First-principles data

formula	symmetry	case	method	remark	result
orthorhombic Ir2NbSb2Sc	Pmn21	-	r2SCAN+SOC	The undoped crystal's own electrons and holes change the coefficient by 10 μV/K or more up to 10¹⁸ per cm³ at 600 K and up to 10¹⁹ at 900 K, and the second set's often at heavier doping and lower temperature too. Those values, of which some even have their sign reversed, hang on the gap, and on giving electrons and holes the same relaxation time. HSE06 gives these bands a gap of 0.94 eV	thermopower S (undoped, a direction, 300 K) 381 uV/K; thermopower S (undoped, a direction, 600 K) 188 uV/K; thermopower S (undoped, a direction, 900 K) 111 uV/K; Seebeck coefficient Sb of the undoped material at room temperature -962 uV/K; Seebeck coefficient Sb of the undoped material at 600 K -588 uV/K; Seebeck coefficient Sb of the undoped material at 900 K -409 uV/K
orthorhombic AuFrS2	Cmcm	-	r2SCAN+rVV10 shifted to the HSE06 gap	-	computed absorption onset relative to the band gap 0.66 eV; direct-transition absorption onset at α = 10 × 10⁴ cm⁻¹ 3.31 eV; direct contribution to the absorption coefficient at 589 nm 0.00 per μm; ideal PCE at 0.5 μm absorber thickness (direct transitions only) 7.4 %
MoNi2Pd6	C2/m	-	r²SCAN	-	V/N 14.0 Å³ per atom
orthorhombic Cu3O6Sc	Cmmm	temperature: 300 K	r²SCAN	-	κph 11 W/mK; lattice thermal conductivity κl in the absence of isotopic disorder 11 W/mK; κL at 100 nm grain size 5.7 W/mK; phonon thermal diffusivity Dph 3.6 mm²/s; heat capacity at constant volume (Cv) 3.10 MJ/(m³ K); heat-capacity-weighted relative anharmonic linewidth (% of phonon frequency) 3.9
trigonal PtSe3TeTi	P3m1	H_i (q = 0), 24-atom supercell	PBEsol+DMFT	-	highest long-lived on-site d-electron moment in the paramagnetic (PM) phase 0.329 Bohr magnetons; largest instantaneous d-electron local moment 1.509 Bohr magnetons
C8H10O4	P-1	-	r2SCAN+rVV10	-	electron occupation of the 2p subshell per carbon atom 2.6; band center ε_2p − E_VBM of occupied C states -4.62 eV; electron occupation of the 1s subshell per hydrogen atom 0.7; band center ε_1s − E_VBM of occupied H states -4.86 eV; electron occupation of the 2p subshell per oxygen atom 4.4; band center ε_2p − E_VBM of occupied O states -3.35 eV
rhombohedral Ga2La3Ni7	R-3m	-	r²SCAN	-	imaginary dielectric function ε2 (interband only) at 0.5 eV 73; imaginary dielectric function ε2 (interband only) at 0.75 eV 62; imaginary dielectric function ε2 (interband only) at 1 eV 45; imaginary dielectric function ε2 (interband only) at 1.25 eV 38; imaginary dielectric function ε2 (interband only) at 1.5 eV 35; imaginary dielectric function ε2 (interband only) at 2 eV 21
Sr3CaCoO6	R-3c	-	r2SCAN+U	-	computed smallest valence-to-conduction band separation at the same k-point 1.85 eV
triclinic Cu2LaNi	P-1	-	r²SCAN	-	smallest nickel–nickel separation d_min 2.40 angstrom; dNN(Ni–Cu) 2.46 angstrom; dNN(La–Ni) 2.92 angstrom
Hf2NbSn	P4/mmm	-	r²SCAN	-	PDOS(EF) of hafnium 5d orbitals per eV per atom of Hf 0.61; PDOS(EF) of niobium 4d orbitals per eV per atom of Nb 0.90; PDOS(EF) of tin 5s orbitals per eV per atom of Sn 0.009; PDOS(EF) of tin 5p orbitals per eV per atom of Sn 0.11
tetragonal BaBiFMg	P4/nmm	+2% biaxial strain parallel to (001)	GGA-PBEsol	doubtful	average electronic part of the relative permittivity 8.487; isotropically averaged refractive index n(λ → ∞) 2.913
InTeSe glass (atomic ratio In:Te:Se = 10:57:33)	-	-	r2SCAN+rVV10	a learned potential made the glass	material density 5.517 g/cm3; Young's modulus 21.051 GPa; average coordination number 2.640; average distance between bonded atoms 2.738 angstrom; formation energy relative to the pure elements -0.050 eV/atom
tetragonal AuCu2SbSe4	I-42m	-	r²SCAN	-	computed fundamental gap including spin–orbit effects 0.00 eV
LiGe2N3	Cmc21	at 600 K	r²SCAN	-	50% thermal conductivity accumulation frequency at 100 nm grain size 125 1/cm; 90% thermal conductivity accumulation frequency at 100 nm grain size 269 1/cm
YN (100) [Fm-3m]/BeS (100) [F-43m] junction	-	-	r2SCAN+rVV10	-	interface separation energy 1.97 J m⁻²; shortest nearest-neighbour distance across the interface 1.63 angstrom; interface dipole -2.06 eV
PuHCl5	C2/c	-	r2SCAN+rVV10	-	hole effective mass at 2° from the normal to the bc plane 4.3 m0; valence-band hole effective mass at an angle of 2° to c 12 m0; hole mass along the b-axis 16 m0